First-principles data

| compound | space group | case | functional | result |
|---|---|---|---|---|
| L12 PtCo3 | - | double counting: fixed, bands: pbesol, kelvin: 600 | PBEsol+DMFT at 600 K with a fixed double counting | share of the density of states projected onto magnetic ions at the poorer gap edge in dynamical mean-field theory (0 if there is no gap or a wide band sets it) 0.00 %; average long-lived magnetic moment of the Co atoms from DMFT 1.02 μB |
| CaBe2Ge2-type Pt2BaAs2 | - | u: 8.5, j: 0.93, double counting: fixed, bands: r2scan, kelvin: 600 | r2SCAN+DMFT at 600 K with U = 8.5 eV, J = 0.93 eV and a fixed double counting | share of the density of states projected onto magnetic ions at the poorer gap edge in dynamical mean-field theory (0 if there is no gap or a wide band sets it) 0.00 % |
| FeTe2 | Pa-3 | double counting: fixed, bands: pbesol, kelvin: 600 | PBEsol+DMFT at 600 K with a fixed double counting | share of the density of states projected onto magnetic ions at the poorer gap edge in dynamical mean-field theory (0 if there is no gap or a wide band sets it) 0.00 % |
| BeFe2 | I4/mcm | - | r2SCAN+DMFT at 600 K with a fixed double counting | share of the density of states projected onto magnetic ions at the poorer gap edge in dynamical mean-field theory (0 if there is no gap or a wide band sets it) 0.00 % |
| GaTiFe2 | Fm-3m | - | r2SCAN+DMFT at 600 K with a fixed double counting | share of the density of states projected onto magnetic ions at the poorer gap edge in dynamical mean-field theory (0 if there is no gap or a wide band sets it) 0.00 %; average long-lived magnetic moment of the Fe atoms from DMFT 0.45 μB |
| Ti7Ni3 | P4/mmm | double counting: fixed, bands: r2scan, kelvin: 600 | r2SCAN+DMFT at 600 K with a fixed double counting | share of the density of states projected onto magnetic ions at the poorer gap edge in dynamical mean-field theory (0 if there is no gap or a wide band sets it) 0.00 % |
| ZrMnO3 | R3c | double counting: following, bands: pbesol, kelvin: 600 | PBEsol+DMFT at 600 K | share of the density of states projected onto magnetic ions at the poorer gap edge in dynamical mean-field theory (0 if there is no gap or a wide band sets it) 3 %; average long-lived magnetic moment of the Mn atoms from DMFT 4.83 μB |
| CoNiSe4 | P21/c | double counting: fixed, bands: r2scan, kelvin: 600 | r2SCAN+DMFT at 600 K with a fixed double counting | share of the density of states projected onto magnetic ions at the poorer gap edge in dynamical mean-field theory (0 if there is no gap or a wide band sets it) 0.00 % |
| RuGaO4 | P21/c | - | PBEsol+DMFT at 600 K | share of the density of states projected onto magnetic ions at the poorer gap edge in dynamical mean-field theory (0 if there is no gap or a wide band sets it) 51 % |
| LaTh3Fe8Ge8 | P4/mmm | double counting: fixed, bands: pbesol, kelvin: 600 | PBEsol+DMFT at 600 K with a fixed double counting | share of the density of states projected onto magnetic ions at the poorer gap edge in dynamical mean-field theory (0 if there is no gap or a wide band sets it) 0.00 % |
| Nb2FeAl3 | P63/mmc | - | r2SCAN+DMFT at 600 K with a fixed double counting | share of the density of states projected onto magnetic ions at the poorer gap edge in dynamical mean-field theory (0 if there is no gap or a wide band sets it) 0.00 % |
| TiLa2N3 | C2/c | - | PBEsol+DMFT at 600 K | share of the density of states projected onto magnetic ions at the poorer gap edge in dynamical mean-field theory (0 if there is no gap or a wide band sets it) 0.00 % |
| Al3Co2Mn2 | I4/mmm | double counting: fixed, kelvin: 600 | r2SCAN+DMFT at 600 K with a fixed double counting | share of the density of states projected onto magnetic ions at the poorer gap edge in dynamical mean-field theory (0 if there is no gap or a wide band sets it) 0.00 % |
| Nb4Fe4Si7 | I4/mmm | - | PBEsol+DMFT at 600 K with a fixed double counting | share of the density of states projected onto magnetic ions at the poorer gap edge in dynamical mean-field theory (0 if there is no gap or a wide band sets it) 0.00 % |
| VSb2 | I4/mcm | double counting: fixed, bands: pbesol, kelvin: 600 | PBEsol+DMFT at 600 K with a fixed double counting | share of the density of states projected onto magnetic ions at the poorer gap edge in dynamical mean-field theory (0 if there is no gap or a wide band sets it) 0.00 % |
| YCo2Cu | R-3m | double counting: fixed, bands: r2scan, kelvin: 600 | r2SCAN+DMFT at 600 K with a fixed double counting | share of the density of states projected onto magnetic ions at the poorer gap edge in dynamical mean-field theory (0 if there is no gap or a wide band sets it) 0.00 % |